Task: estimate the r2SCAN result for a (013)-oriented surface of Ac<sub>2</sub>O<sub>3</sub> (actinium oxide) (Pnma).
Answer: γ<sub>surf</sub> 0.81 J m-2

Q: What does r2SCAN give for the (01-14) surface of Ti9O2N4 (P-3c1)?
A: The γ<sub>surf</sub> is 2.31 J m-2.

Task: estimate the r²SCAN+U result for SrFe(PO<sub>4</sub>)F<sub>2</sub>(010) surface (P2<sub>1</sub>/c) (outermost layer O, subsurface Sr).
Answer: γ<sub>surf</sub> 0.77 J m-2

Task: estimate the r2SCAN result for monoclinic strontium metaniobate(012) surface (outermost layer 2 O, subsurface SrO<sub>2</sub>).
Answer: γ<sub>surf</sub> 0.85 J m-2

Task: estimate the r²SCAN+rVV10 result for the (001) surface of In5Sn2Bi5 (C2/m).
Answer: γ<sub>surf</sub> 0.49 J m-2

Q: What does r²SCAN+rVV10 give for Hg<sub>2</sub>In<sub>5</sub>Te<sub>2</sub>(310) surface (Cmce)?
A: The γ<sub>surf</sub> is 0.46 J m-2.

Q: What does PBEsol give for MoNiAu<sub>2</sub>(110) surface (P4mm) (5.8 Å slab)?
A: The γ<sub>surf</sub> is 1.95 J m-2.

Task: estimate the PBEsol result for the (001) surface of Ca4In2O (I41/amd) (6.8 Å film).
Answer: γ<sub>surf</sub> 0.75 J m-2